Computed values

LaYS₃ (lanthanum yttrium sulfide) [Cmcm] / BLYP / cell volume per atom 25.8 Å³ per atom
Al₂InF₉ [P321] / r2SCAN meta-GGA / principal EFG component Vzz at the In site -6.87 ×10²¹ V/m² / asymmetry parameter of the electric field gradient at In 0.00 / In quadrupolar coupling magnitude 128 MHz / highest In NQR frequency 21.4 MHz / principal EFG component Vzz at the Al site -0.05 ×10²¹ V/m² / asymmetry parameter of the electric field gradient at Al 0.00
NiAl(110) on Sc₂O₃(110) / r²SCAN+rVV10 (remark: this method failed a lab check: work of separation) / interface separation energy 1.25 J/m2
LiO₃ (lithium ozonide) [Imm2] / r2SCAN meta-GGA / shear modulus of elasticity 26.5 GPa / E 66.3 GPa / ν 0.25 / density 2.35 g/cm^3 / bulk modulus B 39.8 GPa / universal anisotropy index (5G_V/GR + KV/KR − 6) 1.2
C₁₂H₈Br₂N₂O₂Ru [Pc] / r²SCAN+rVV10 shifted to the HSE06 gap / long-wavelength index of refraction 1.91 / high-frequency dielectric constant 3.65 / n at 589 nm 1.99 / Δn (long-wavelength limit) 0.141 / birefringence Δn at 589 nm 0.162 / Vd 14
MoAlY₂O₆ [P2₁/c], temperature: 300 / r²SCAN+U (remark: without scattering by spins) / r2SCAN+U Boltzmann-transport lattice thermal conductivity κl along the highest-κ direction at 300 K 6.37 W/mK / directionally averaged isotopically pure lattice thermal conductivity κ_lat at 300 K from the Boltzmann transport equation with r²SCAN+U 6.04 W/mK / BTE-calculated LTC along the a axis at 300 K using r2SCAN+U 6.33 W/mK / lattice contribution to the thermal conductivity along b at 300 K (Peierls–Boltzmann equation, r2SCAN with a Hubbard U correction) 5.79 W/mK / κL along c at 300 K (r2SCAN+U, phonon BTE) 5.91 W/mK
PbCsAsS₄ [P2₁] / r²SCAN+rVV10 / average volume of cesium atoms by Bader partitioning 38.3 Å^3 / average volume of lead atoms by Bader partitioning 24.2 Å^3 / average volume of arsenic atoms by Bader partitioning 13.6 Å^3 / average volume of sulfur atoms by Bader partitioning 31.6 Å^3
Ir2FeAl [Fm-3m], (110) surface / r2SCAN meta-GGA / work function 5.03 eV
ZrPt2Ni [P4/mmm] / HSE06 hybrid DFT / near-Fermi-level density of states (DOS, window half-width ≈ 0.4 eV) 0.230 states/eV per atom / max. Γ phonon freq. (computed cell) 216.6 cm^-1
alpha-neptunium / HSE06 hybrid DFT / near-Fermi-level density of states (DOS, window half-width ≈ 0.2 eV) 1.151 states/eV per atom
AmCrSrRaO₆ [C2/c] / r²SCAN+U / dNN(Cr–O) 2.00 Å / dNN(Am–O) 2.11 Å / dNN(Sr–O) 2.78 Å / dNN(Ra–O) 2.87 Å
NiO₂ (nickel(IV) oxide), sheet / HISS / electron affinity χ 6.82 eV
amorphous Ta61La25Si14 oxide / r2SCAN meta-GGA (remark: a learned potential made the glass) / ε(0) 18.701
PtAl(100) on BaCO₃(101) / r²SCAN+rVV10 (remark: this method failed a lab check: work of separation) / interface separation energy 0.69 J/m2
CuNa₅O₂S [P4/mmm] / r2SCAN meta-GGA / calculated band gap 2.03 eV
CoNi2Ir [P2/m] / r2SCAN meta-GGA / DOS at EF with SOC 0.96 per eV per atom / cohesive energy with SOC 5.02 eV atom⁻¹
NiAu₂Cr [I4̄m2], -1.2% [110] uniaxial strain / PBEsol+DMFT / highest long-lived on-site d-electron moment in the paramagnetic (PM) phase 4.118 μ_B / largest instantaneous d-shell moment m_inst 4.239 μ_B
ThCr2Si2-type Co₂SmP₂, (001) surface plane / RPBE (remark: on (001), nearest to P and Sm) / RPBE energy barrier for dissociative chemisorption of N₂(g) 2.09 eV / RPBE activation energy for N₂* dissociation 2.66 eV / RPBE energy of the N₂ dissociation transition state relative to the gas-phase molecule and clean surface 2.09 eV
SnInAgS₄ [Imma] / r2SCAN meta-GGA / lattice dilation term of the bandgap temperature coefficient at 300 K -0.17 meV/K / ΔEg from zero-point lattice expansion -21 meV / thermal expansion contribution to the band gap renormalization at 300 K (including zero-point expansion) -58 meV
In₃ZnBa [I4̄m2] / r2SCAN meta-GGA / Ba 5p PDOS per atom integrated over occupied states 6.0 / mean energy of the filled barium 5p states measured from the Fermi level -13.94 eV / Zn 3d PDOS per atom integrated over occupied states 10 / mean energy of the filled zinc 3d states measured from the Fermi level -7.32 eV / In 5s PDOS per atom integrated over occupied states 1.2 / mean energy of the filled indium 5s states measured from the Fermi level -5.79 eV
Li₈PbO₆ (octalithium plumbate) [R3̄], (0001) surface plane, terminated by 3 Li over 3 O / r2SCAN meta-GGA / surface formation energy 0.61 J/m2
Ni₂BaS₃ [Cmcm] / r2SCAN meta-GGA / separation of the two highest valence bands in the VBM spin channel 0.08 eV
amorphous Si31Al23Sr23Zr23 oxynitride with 44% N / r²SCAN+rVV10 (remark: a learned potential made the glass) / ε∞ 3.90 / static permittivity εs 12.4
InS [R-3m] / r²SCAN and r²SCAN+rVV10 / max. polar LO freq. 316 cm^-1
VAg₂BaS₄ [I222] / AM05 (remark: doubtful: it includes the strain energy of another functional's geometry) / formation enthalpy -0.89 eV atom⁻¹
YScO₃ (yttrium orthoscandate) [P6₃cm] / r2SCAN meta-GGA / Fröhlich electron-phonon coupling parameter for holes 3.52 / E_bind of the hole polaron 281 meV / mean energy of the longitudinal polar phonons 76 meV
HfTiCo2Ir2Zn2 [P-4m2], 193Ir Mössbauer spectrum / r2SCAN meta-GGA / chemical isomer shift of Ir relative to iridium metal 0.91 mm/s
shandite Pb₂Ni₃S₂, (101̄1) surface plane, terminated by a half layer of NiPb over S / r2SCAN meta-GGA / direction-averaged surface stress (tensile positive) 0.0 N/m
Ga₃CoLa₃Ge₂ [P6̄2m], (101̄0) surface plane, t_film = 6.2 Å / HSE06 hybrid DFT / calculated band gap 0.00 eV
Ta₂O₅ (ditantalum pentoxide) [C2/m] / rev-vdW-DF2 (remark: doubtful) / reciprocal of the direction-averaged inverse hole effective mass 2.098 m_e
MgIrSi2 [Cmcm] / r2SCAN meta-GGA / dNN(Ir–Si) 2.47 Å / dNN(Mg–Ir) 2.56 Å
CoV₅ [Cmmm] / r2SCAN meta-GGA / magnetic moment per atom 0.03 μB per atom